DFT results

Within r²SCAN, Nb2VW8 (C2/m) is found to have a bulk modulus of 279 GPa. Ca7CuPt2O12 (C2) was studied in r2SCAN and HSE06 (remark: signs depend on the cell's orientation), where its piezoelectric strain coefficient (d34) equals -3.3 pC/N and its piezoelectric strain coefficient (d36) equals -0.7 pC/N. Sc3BN (R-3m) (spin-orbit: if heavy) was studied in r2SCAN with the coupling to phonons, where its Sommerfeld coefficient γ in r2SCAN, with any correction for spin-orbit coupling equals 10.93 mJ/(mol K²). C12H14Cl2 (P21/c) was studied in r2SCAN+rVV10, where its elastic constant (C46) equals 6.4 GPa. Ga4SnSb2Te (I-42m) (start: r²SCAN) was studied in GW (G0W0 from r2SCAN), where its calculated band gap equals 0.6 eV. Within HSE06, MnTi4(PO4)6 (R-3) is found to have a calculated least direct gap of 4.15 eV. the W3Ru/a-SiO2 interface was studied in r2SCAN with HSE06 band edges (remark: a learned potential made the glass; doubtful), where its hole barrier equals 4.987 eV. Pb2HgSn3Se6 (C2/m) (under uniaxial strain of -3% in the [010] direction) was studied in ωB97X, where its calculated smallest direct gap equals 4.934 eV. Within PBEsol+SOC, Rb2NbSeCl5 (I4mm) is found to have a calculated band gap of 1.4 eV. Zr2Co (Immm) was studied in r²SCAN, where its resistivity times mean free path along worst axis equals 27.5 ×10⁻¹⁶ Ω m². Cs2Mg2BiP (P4mm) was studied in r2SCAN+rVV10, where its hole mass (in the ab plane) equals 0.41 m_e and its hole mass (along c) equals 4.4 m_e. Within r²SCAN, BaMg4In2 (P42/mnm) is found to have a width of hyperbolic range of 0.00 eV and a mean interband ε2 from 800 to 2500 nm of 50. Within r2SCAN+rVV10, Ta2C(01-11) (P-3m1)/Te2SO7(110) (Pmn21) (remark: this method failed a lab check: work of separation) is found to have a work of separation of 2.46 J/m². Within r2SCAN+rVV10, CsLuGeS3 (P21/m) is found to have an energy above hull of 35 meV/atom, a cohesive energy of 4.65 eV/atom and a density of 4.68 g/cm³. Within r²SCAN, BaCa3Zn2 (P4mm) is found to have a mean Bader charge (Ba) of 0.76 e, a mean Bader charge (Ca) of 1.06 e and a mean Bader charge (Zn) of -1.97 e. Within r²SCAN, AgZn3InS5 (P1) (under an applied pressure of 2 GPa) is found to have a lowest optical phonon at the zone centre (negative if imaginary) of 43.06 cm⁻¹, a mean electronic relative permittivity of 5.793 and a long-wavelength refractive index (mean over directions) of 2.407. As measured, AgZn3InS5 (phase not stated) at ambient pressure has a refractive index of 2.43 (at 639 nm, along c, 298 K). Within r²SCAN, NiAu6Zn2 (C2/m) is found to have an absorption of a small sphere in water (400 to 700 nm) of 24 μm²/μm³ and an absorption of a small sphere in water (700 to 1350 nm) of 3.0 μm²/μm³. Within r²SCAN, C15 NbCo2 (Fd-3m) is found to have an absorption of a small sphere in water (400 to 700 nm) of 10 μm²/μm³ and an absorption of a small sphere in water (700 to 1350 nm) of 3.7 μm²/μm³. In2O(AsO4) (P-1) was studied in r²SCAN, where its elastic constant (C44) equals 46.3 GPa, its elastic constant (C55) equals 53.0 GPa, its elastic constant (C66) equals 37.3 GPa, its elastic constant (C14) equals 8.1 GPa, its elastic constant (C15) equals -1.8 GPa and its elastic constant (C16) equals -6.6 GPa. F-43m SiGe(110) on I-42d ZnCN2(110) was studied in r2SCAN+rVV10, where its work of separation equals 0.99 J/m², its shortest distance across equals 1.83 Å and its interface dipole equals -0.33 eV. Hg3ZrS2Cl6 (P-3m1) was studied in r2SCAN+rVV10, where its energy above hull equals 12 meV/atom, its cohesive energy equals 3.10 eV/atom, its density equals 4.85 g/cm³ and its formation energy with spin-orbit coupling equals -1.248 eV/atom. Experimentally, Hg3ZrS2Cl6 (monoclinic) has a density of 5.13 g/cm³ (X-ray density). Within r²SCAN, ScTi2Zn6 (P6/mmm) is found to have an absorption of a small sphere in water (400 to 700 nm) of 19 μm²/μm³ and an absorption of a small sphere in water (700 to 1350 nm) of 5.3 μm²/μm³. FeVTe2 (Pmna) was studied in r2SCAN+rVV10, where its states at the Fermi level per eV per atom of its element (Fe 3d) equals 0.18, its states at the Fermi level per eV per atom of its element (V 3d) equals 0.23, its states at the Fermi level per eV per atom of its element (Te 5s) equals 0.002 and its states at the Fermi level per eV per atom of its element (Te 5p) equals 0.028. Within r²SCAN, YMgAg4Al2 (R-3m) is found to have a unscreened plasma energy of free electrons of 5.92 eV, a lowest plasmon of 11.63 eV, a plasmonic quality −ε1/ε2 at 633 nm of 0.92, a sunlight absorbed by an opaque piece of 32 %, a daylight through a 10 nm film of 39 % and a width of hyperbolic range of 0.00 eV.